Calculated properties

At the r²SCAN level, Sc3Pd12Bi [P4/mmm] shows an interband imaginary permittivity ε″ at 3 eV of 14 and an interband imaginary permittivity ε″ at 5 eV of 7.1.
According to r²SCAN, ScGa2Sn [P4/mmm] has an interband imaginary permittivity ε″ at 0.5 eV of 90, an interband imaginary permittivity ε″ at 0.75 eV of 49, an interband imaginary permittivity ε″ at 1 eV of 37, an interband imaginary permittivity ε″ at 1.25 eV of 31, an interband imaginary permittivity ε″ at 1.5 eV of 29 and an interband imaginary permittivity ε″ at 2 eV of 29.
At the r²SCAN level, strontium platinum silicide (SrPt2Si2) [P4/nmm, No. 129] shows an interband imaginary permittivity ε″ at 0.5 eV of 50, an interband imaginary permittivity ε″ at 0.75 eV of 50, an interband imaginary permittivity ε″ at 1 eV of 41, an interband imaginary permittivity ε″ at 1.25 eV of 29, an interband imaginary permittivity ε″ at 1.5 eV of 21 and an interband imaginary permittivity ε″ at 2 eV of 12.
At the r²SCAN level, Pd3CuAl4 [P4/mmm] shows an interband imaginary permittivity ε″ at 0.5 eV of 55, an interband imaginary permittivity ε″ at 0.75 eV of 26, an interband imaginary permittivity ε″ at 1 eV of 12, an interband imaginary permittivity ε″ at 1.25 eV of 9.5, an interband imaginary permittivity ε″ at 1.5 eV of 8.0 and an interband imaginary permittivity ε″ at 2 eV of 6.5.
At the r²SCAN level, ruthenium aluminum boride (Ru4Al3B2) [P4/mmm, No. 123] shows an interband imaginary permittivity ε″ at 3 eV of 15 and an interband imaginary permittivity ε″ at 5 eV of 11.
According to r²SCAN, magnesium aluminum germanide (Mg3Al4Ge2) [P-62m, No. 189] has an interband imaginary permittivity ε″ at 3 eV of 22 and an interband imaginary permittivity ε″ at 5 eV of 4.0.
At the r2SCAN+rVV10 level, Y5Si2Sb2 [Cmce, No. 64] shows an interband imaginary permittivity ε″ at 0.5 eV of 25, an interband imaginary permittivity ε″ at 0.75 eV of 17, an interband imaginary permittivity ε″ at 1 eV of 17, an interband imaginary permittivity ε″ at 1.25 eV of 12, an interband imaginary permittivity ε″ at 1.5 eV of 14 and an interband imaginary permittivity ε″ at 2 eV of 16.
According to r²SCAN, palladium gold arsenide (Pd4AuAs) [C2/m, No. 12] has an interband imaginary permittivity ε″ at 3 eV of 11 and an interband imaginary permittivity ε″ at 5 eV of 6.6.
According to r²SCAN, the Hf-Co compound Hf2Co [Fd-3m, No. 227] has an interband imaginary permittivity ε″ at 0.5 eV of 47, an interband imaginary permittivity ε″ at 0.75 eV of 42, an interband imaginary permittivity ε″ at 1 eV of 55, an interband imaginary permittivity ε″ at 1.25 eV of 36, an interband imaginary permittivity ε″ at 1.5 eV of 26 and an interband imaginary permittivity ε″ at 2 eV of 27.
At the r²SCAN level, nickel gold silicide (NiAuSi2) [P-3m1, No. 164] shows an interband imaginary permittivity ε″ at 0.5 eV of 31, an interband imaginary permittivity ε″ at 0.75 eV of 29, an interband imaginary permittivity ε″ at 1 eV of 35, an interband imaginary permittivity ε″ at 1.25 eV of 23, an interband imaginary permittivity ε″ at 1.5 eV of 17 and an interband imaginary permittivity ε″ at 2 eV of 15.
At the r²SCAN level, the Pd-Ti-In compound Pd2TiIn [Fm-3m, No. 225] shows an interband imaginary permittivity ε″ at 0.5 eV of 43, an interband imaginary permittivity ε″ at 0.75 eV of 49, an interband imaginary permittivity ε″ at 1 eV of 30, an interband imaginary permittivity ε″ at 1.25 eV of 18, an interband imaginary permittivity ε″ at 1.5 eV of 18 and an interband imaginary permittivity ε″ at 2 eV of 16.
According to r2SCAN+U, 4H hexagonal perovskite BaCrO3 has an interband imaginary permittivity ε″ at 0.5 eV of 8.5, an interband imaginary permittivity ε″ at 0.75 eV of 5.3, an interband imaginary permittivity ε″ at 1 eV of 3.3, an interband imaginary permittivity ε″ at 1.25 eV of 2.0, an interband imaginary permittivity ε″ at 1.5 eV of 3.8 and an interband imaginary permittivity ε″ at 2 eV of 1.6.
According to r²SCAN, the Zr-Pt compound Zr4Pt [I4/mmm, No. 139] has an interband imaginary permittivity ε″ at 0.5 eV of 118, an interband imaginary permittivity ε″ at 0.75 eV of 56, an interband imaginary permittivity ε″ at 1 eV of 49, an interband imaginary permittivity ε″ at 1.25 eV of 37, an interband imaginary permittivity ε″ at 1.5 eV of 28 and an interband imaginary permittivity ε″ at 2 eV of 21.
According to r²SCAN, the Co-Ni-Ga compound Co2Ni2Ga [R-3m, No. 166] has an interband imaginary permittivity ε″ at 0.5 eV of 61, an interband imaginary permittivity ε″ at 0.75 eV of 58, an interband imaginary permittivity ε″ at 1 eV of 55, an interband imaginary permittivity ε″ at 1.25 eV of 46, an interband imaginary permittivity ε″ at 1.5 eV of 31 and an interband imaginary permittivity ε″ at 2 eV of 19.
At the r²SCAN level, Sc3CSb [Pm-3m, No. 221] shows an interband imaginary permittivity ε″ at 3 eV of 7.8 and an interband imaginary permittivity ε″ at 5 eV of 8.3.
According to r²SCAN, the Mg-Rh-Cu compound Mg8RhCu2 [C2/m, No. 12] has an interband imaginary permittivity ε″ at 3 eV of 7.7 and an interband imaginary permittivity ε″ at 5 eV of 2.6.
At the r²SCAN level, AuGeP2 [I-42d, No. 122] shows an interband imaginary permittivity ε″ at 3 eV of 7.6 and an interband imaginary permittivity ε″ at 5 eV of 9.8.
At the r²SCAN level, the Pt-Cu-Au compound PtCu2Au [Fm-3m, No. 225] shows an interband imaginary permittivity ε″ at 0.5 eV of 67, an interband imaginary permittivity ε″ at 0.75 eV of 33, an interband imaginary permittivity ε″ at 1 eV of 20, an interband imaginary permittivity ε″ at 1.25 eV of 21, an interband imaginary permittivity ε″ at 1.5 eV of 19 and an interband imaginary permittivity ε″ at 2 eV of 14.
According to r²SCAN, the Hf-Co-Ni compound Hf2CoNi [P4/mmm, No. 123] has an interband imaginary permittivity ε″ at 0.5 eV of 83, an interband imaginary permittivity ε″ at 0.75 eV of 53, an interband imaginary permittivity ε″ at 1 eV of 31, an interband imaginary permittivity ε″ at 1.25 eV of 22, an interband imaginary permittivity ε″ at 1.5 eV of 17 and an interband imaginary permittivity ε″ at 2 eV of 14.
At the r²SCAN level, Zr3Rh2PtAl3 [P-62m] shows an interband imaginary permittivity ε″ at 0.5 eV of 52, an interband imaginary permittivity ε″ at 0.75 eV of 19, an interband imaginary permittivity ε″ at 1 eV of 20, an interband imaginary permittivity ε″ at 1.25 eV of 28, an interband imaginary permittivity ε″ at 1.5 eV of 30 and an interband imaginary permittivity ε″ at 2 eV of 29.
At the r²SCAN level, ordered Ta0.5Nb0.5Pd [Pmmm, No. 47] shows an interband imaginary permittivity ε″ at 0.5 eV of 46, an interband imaginary permittivity ε″ at 0.75 eV of 44, an interband imaginary permittivity ε″ at 1 eV of 42, an interband imaginary permittivity ε″ at 1.25 eV of 40, an interband imaginary permittivity ε″ at 1.5 eV of 38 and an interband imaginary permittivity ε″ at 2 eV of 21.
According to r²SCAN, the Rh-Ir-Pt compound Rh6IrPt5 [Immm, No. 71] has an interband imaginary permittivity ε″ at 3 eV of 14 and an interband imaginary permittivity ε″ at 5 eV of 4.1.
At the r2SCAN+rVV10 level, SrGeP [P4/nmm, No. 129] shows an interband imaginary permittivity ε″ at 3 eV of 5.5 and an interband imaginary permittivity ε″ at 5 eV of 7.9.
According to r²SCAN, ordered Hf0.5Zr0.5PdAgIn [P-4m2, No. 115] has an interband imaginary permittivity ε″ at 3 eV of 10 and an interband imaginary permittivity ε″ at 5 eV of 12.
According to r²SCAN, the Ca-Ru-Sn compound CaRuSn2 [Cmcm, No. 63] has an interband imaginary permittivity ε″ at 0.5 eV of 46, an interband imaginary permittivity ε″ at 0.75 eV of 26, an interband imaginary permittivity ε″ at 1 eV of 20, an interband imaginary permittivity ε″ at 1.25 eV of 20, an interband imaginary permittivity ε″ at 1.5 eV of 17 and an interband imaginary permittivity ε″ at 2 eV of 13.
According to r²SCAN, the V-Cr-Co-Ga compound V2CrCo3Ga2 [Pn-3m, No. 224] has an interband imaginary permittivity ε″ at 3 eV of 24 and an interband imaginary permittivity ε″ at 5 eV of 7.9.
At the r²SCAN level, the Hf-Ta-Nb compound HfTaNb3 [Cmcm, No. 63] shows an interband imaginary permittivity ε″ at 0.5 eV of 125, an interband imaginary permittivity ε″ at 0.75 eV of 49, an interband imaginary permittivity ε″ at 1 eV of 26, an interband imaginary permittivity ε″ at 1.25 eV of 19, an interband imaginary permittivity ε″ at 1.5 eV of 14 and an interband imaginary permittivity ε″ at 2 eV of 9.1.
At the r²SCAN level, the Ca-Mg-Au compound Ca3Mg2Au4 [C2/m, No. 12] shows an interband imaginary permittivity ε″ at 0.5 eV of 83, an interband imaginary permittivity ε″ at 0.75 eV of 47, an interband imaginary permittivity ε″ at 1 eV of 29, an interband imaginary permittivity ε″ at 1.25 eV of 22, an interband imaginary permittivity ε″ at 1.5 eV of 18 and an interband imaginary permittivity ε″ at 2 eV of 11.
At the r²SCAN level, lanthanum iridium tin antimonide (La2Ir4Sn3Sb) [P-4m2, No. 115] shows an interband imaginary permittivity ε″ at 3 eV of 11 and an interband imaginary permittivity ε″ at 5 eV of 8.2.
At the r²SCAN level, the Nb-Co-Ru compound NbCoRu2 [P4/mmm, No. 123] shows an interband imaginary permittivity ε″ at 3 eV of 29 and an interband imaginary permittivity ε″ at 5 eV of 11.
According to r²SCAN, the Y-Rh-Ga compound Y2RhGa8 [P4/mmm, No. 123] has an interband imaginary permittivity ε″ at 0.5 eV of 51, an interband imaginary permittivity ε″ at 0.75 eV of 41, an interband imaginary permittivity ε″ at 1 eV of 37, an interband imaginary permittivity ε″ at 1.25 eV of 39, an interband imaginary permittivity ε″ at 1.5 eV of 36 and an interband imaginary permittivity ε″ at 2 eV of 25.
According to r²SCAN, Ni3PtO [Pm-3m] has an interband imaginary permittivity ε″ at 3 eV of 12 and an interband imaginary permittivity ε″ at 5 eV of 6.0.